Mg3TeSeS (space group P63mc) was studied in r2SCAN+rVV10, where its volume of the unit cell equals 253.9 Å³ and its number of formula units Z equals 2.
Within DFT (PBEsol), Mn3RuN (space group P-4m2) is found to have a volume of the unit cell (Z = 1) of 53.05 Å³ and a volume per atom of 10.61 Å³.
Within r2SCAN+rVV10, Tc(HF2)F4 (space group P-1) is found to have a volume of the unit cell of 94.32 Å³ and a number of formula units Z of 1.
Within MACE-MPA-0 (machine-learned potential), ZnHfO3 (space group R3c) (remark: doubtful) is found to have a volume of the unit cell (hexagonal axes) of 361.9 Å³, a number of atoms in the cell of 30 and a volume per atom of 12.06 Å³.
Within DFT (PBEsol), Y6Zn3AlGa2 (space group Immm) is found to have a volume of the unit cell (Z = 2) of 528.4 Å³.
Within r2SCAN+rVV10, In2SnO5 (space group Pnma) is found to have a volume of the unit cell (Z = 4) of 399.0 Å³ and a volume per atom of 12.47 Å³.
Within SevenNet-0 (machine-learned potential), La6AlInC2 (space group Fm-3m) is found to have a volume of the unit cell of 1142 Å³ and a number of atoms in the cell of 40.
Within r2SCAN+rVV10, NaSn(SO4)F (space group P-1) is found to have a volume of the unit cell (16 atoms) of 224.3 Å³ and a volume per atom of 14.02 Å³.
Within DFT (r2SCAN), MgSnF6 (space group P312) is found to have a volume of the unit cell (8 atoms) of 99.02 Å³.
Within hybrid DFT (HSE06), Ru3As2 (space group P-3m1) is found to have a volume of the unit cell of 74.73 Å³ and a number of formula units Z of 1.
Within vdW-DF3-opt1, CsRb2K3TeS2Se3 (space group P1) is found to have a volume of the unit cell of 431.7 Å³ and a number of formula units Z of 1.
Within PET-OMAD-S (machine-learned potential), Zr6C5 (space group C2/m) is found to have a volume of the unit cell (Z = 2) of 307.9 Å³.
Ba2Mn2Ni2Sb3As (space group C2) was studied in DFT (PBEsol), where its volume of the unit cell equals 449.7 Å³ and its number of atoms in the cell equals 20.
Within DFT (r2SCAN), Na2ZrSi4O11·2H2O (space group P21/c) is found to have a volume of the unit cell (Z = 2) of 563.0 Å³.
Within DFT (PBE), Li2AgPb (space group F-43m) is found to have a volume of the unit cell (16 atoms) of 306.0 Å³.
Within DFT (PBEsol), Co3Ni3Sn4S4 (space group Cm) is found to have a volume of the unit cell of 428.7 Å³, a number of atoms in the cell of 28 and a volume per atom of 15.31 Å³.
Ru3Pt5 (space group P4/mmm) was studied in PET-OMat-S (machine-learned potential), where its volume of the unit cell equals 119.2 Å³ and its number of atoms in the cell equals 8.
Within r2SCAN+U, Ni3TeO8 (space group P2) is found to have a volume of the unit cell (12 atoms) of 118.2 Å³ and a volume per atom of 9.850 Å³.
ScTaC2 (space group R-3m) was studied in DFT (PBEsol), where its volume of the unit cell (hexagonal axes, Z = 3) equals 137.6 Å³.
Within DFT (PBEsol), Zr2SiGeO8 (space group I-4m2) is found to have a volume of the unit cell (24 atoms) of 271.8 Å³.
Within MACE-MPA-0+D3(BJ) (machine-learned potential), HfO2 (space group Pca21) is found to have a volume of the unit cell (12 atoms) of 132.8 Å³ and a volume per atom of 11.06 Å³.
KZrS2 (space group P-3m1) was studied in DFT (r2SCAN), where its volume of the unit cell (Z = 1) equals 91.28 Å³ and its volume per atom equals 22.82 Å³.
Sr2SnO4 (space group Cmce) was studied in DFT (r2SCAN), where its volume of the unit cell (28 atoms) equals 416.1 Å³.
Within DFT (LDA), TiSi3O8 (space group P3m1) is found to have a volume of the unit cell (Z = 1) of 219.8 Å³ and a volume per atom of 18.31 Å³.
Ta2CuAl (space group I4/mmm) was studied in MS-B86bl, where its volume of the unit cell (Z = 2) equals 124.6 Å³.
KAsSeTe (space group R3m) was studied in DFT (PBEsol), where its volume of the unit cell (hexagonal axes, 12 atoms) equals 338.7 Å³.
Within DFT (r2SCAN), BeOsSn (space group I4mm) is found to have a volume of the unit cell (Z = 2) of 86.61 Å³.
Within DFT (r2SCAN), AlOCl (space group Pmmn) is found to have a volume of the unit cell of 91.56 Å³ and a number of formula units Z of 2.
cubic CsSnCl3 (space group Pm-3m) was studied in DFT (PBEsol), where its volume of the unit cell equals 166.7 Å³, its number of atoms in the cell equals 5 and its volume per atom equals 33.34 Å³.
RbLiCl2 (space group Cmcm) was studied in DFT (r2SCAN), where its volume of the unit cell equals 428.6 Å³ and its number of formula units Z equals 4.
Ti4VPd3 (space group P4/mmm) was studied in DFT (PBEsol), where its volume of the unit cell (Z = 1) equals 119.8 Å³.
ordered SrS0.8Te0.2 (space group I4/m) was studied in PET-MAD-S 1.6 (machine-learned potential), where its volume of the unit cell equals 589.9 Å³, its number of atoms in the cell equals 20 and its volume per atom equals 29.49 Å³.